Computed values

Formula & Symmetry & Functional & Result \\
\hline
ordered W₀.₅Mo₀.₅ & P4/nmm & DFT-r2SCAN & energy above hull 7 meV/atom; cohesive energy 6.80 eV/atom; states at Fermi level 0.47 per eV per atom; unenhanced Sommerfeld coefficient 1.11 mJ/(mol K²); density 14.73 g/cm³; formation energy with spin-orbit coupling 0.007 eV/atom \\
Y₅PtIn₂ & Pbam & DFT-r2SCAN & energy above hull 38 meV/atom; cohesive energy 4.59 eV/atom; states at Fermi level 0.75 per eV per atom; unenhanced Sommerfeld coefficient 14.16 mJ/(mol K²); density 6.54 g/cm³; formation energy with spin-orbit coupling -0.706 eV/atom \\
Sr₂IrGa₇ & P4̄m2 & DFT-r2SCAN & energy above hull 82 meV/atom; cohesive energy 3.53 eV/atom; states at Fermi level 0.42 per eV per atom; unenhanced Sommerfeld coefficient 9.8 mJ/(mol K²); density 7.06 g/cm³; formation energy with spin-orbit coupling -0.468 eV/atom \\
Ir₄InBi₁₂ & Im3̄ & r2SCAN+rVV10 & energy above hull 15 meV/atom; cohesive energy 3.79 eV/atom; states at Fermi level 0.32 per eV per atom; unenhanced Sommerfeld coefficient 12.9 mJ/(mol K²); density 12.23 g/cm³; formation energy with spin-orbit coupling 0.018 eV/atom \\
AgGa₂Te₄ & P4̄2m & r2SCAN+rVV10 & energy above hull 47 meV/atom; cohesive energy 3.02 eV/atom; states at Fermi level 0.43 per eV per atom; unenhanced Sommerfeld coefficient 7.14 mJ/(mol K²); density 5.82 g/cm³; formation energy with spin-orbit coupling -0.265 eV/atom \\
La₈PtAu₂ & C2/m & DFT-r2SCAN & energy above hull 38 meV/atom; cohesive energy 4.56 eV/atom; states at Fermi level 0.82 per eV per atom; unenhanced Sommerfeld coefficient 21.3 mJ/(mol K²); density 8.32 g/cm³; formation energy with spin-orbit coupling -0.570 eV/atom \\
BaMg6Zn4 & P-6m2 & DFT-r2SCAN & energy above hull 9 meV/atom; cohesive energy 1.80 eV/atom; states at Fermi level 0.39 per eV per atom; unenhanced Sommerfeld coefficient 10.0 mJ/(mol K²); density 3.77 g/cm³ \\
Sc6BiAs3P2 & C2/m & DFT-r2SCAN & energy above hull 47 meV/atom; cohesive energy 4.94 eV/atom; states at Fermi level 0.14 per eV per atom; unenhanced Sommerfeld coefficient 4.0 mJ/(mol K²); density 5.05 g/cm³; formation energy with spin-orbit coupling -1.457 eV/atom \\
Ti₂Ga₃Al₄ & C2/m & DFT-r2SCAN & energy above hull 84 meV/atom; cohesive energy 3.89 eV/atom; states at Fermi level 0.40 per eV per atom; unenhanced Sommerfeld coefficient 8.37 mJ/(mol K²); density 4.84 g/cm³ \\
Ti₂VPt & P4₂/mmc & DFT-r2SCAN & energy above hull 11 meV/atom; cohesive energy 5.56 eV/atom; states at Fermi level 0.93 per eV per atom; unenhanced Sommerfeld coefficient 8.76 mJ/(mol K²); density 9.40 g/cm³; formation energy with spin-orbit coupling -0.637 eV/atom \\
Ba₃Au₄In₄ & I4̄3m & DFT-r2SCAN & energy above hull 82 meV/atom; cohesive energy 3.29 eV/atom; states at Fermi level 0.94 per eV per atom; unenhanced Sommerfeld coefficient 24.4 mJ/(mol K²); density 8.47 g/cm³; formation energy with spin-orbit coupling -0.636 eV/atom \\
NbV₄Mn₅ & P4/mmm & DFT-r2SCAN & energy above hull 8 meV/atom; cohesive energy 4.30 eV/atom; states at Fermi level 0.50 per eV per atom; unenhanced Sommerfeld coefficient 11.7 mJ/(mol K²); density 6.90 g/cm³ \\
TiTa₂Nb & F4̄3m & DFT-r2SCAN & energy above hull 59 meV/atom; cohesive energy 6.70 eV/atom; states at Fermi level 1.41 per eV per atom; unenhanced Sommerfeld coefficient 13.28 mJ/(mol K²); density 11.68 g/cm³; formation energy with spin-orbit coupling 0.051 eV/atom \\
HfTiMnRh & F-43m & DFT-r2SCAN & energy above hull 90 meV/atom; cohesive energy 5.41 eV/atom; states at Fermi level 0.24 per eV per atom; unenhanced Sommerfeld coefficient 2.28 mJ/(mol K²); density 10.54 g/cm³; formation energy with spin-orbit coupling -0.483 eV/atom \\
Hf₂AsPS₂ & Imm2 & DFT-r2SCAN & energy above hull 1 meV/atom; cohesive energy 5.53 eV/atom; states at Fermi level 0.15 per eV per atom; unenhanced Sommerfeld coefficient 2.10 mJ/(mol K²); density 7.98 g/cm³; formation energy with spin-orbit coupling -1.379 eV/atom \\
CaCuRhO4 & Imma & DFT-r2SCAN & energy above hull 106 meV/atom; cohesive energy 4.74 eV/atom; states at Fermi level 0.34 per eV per atom; unenhanced Sommerfeld coefficient 5.67 mJ/(mol K²); density 5.26 g/cm³ \\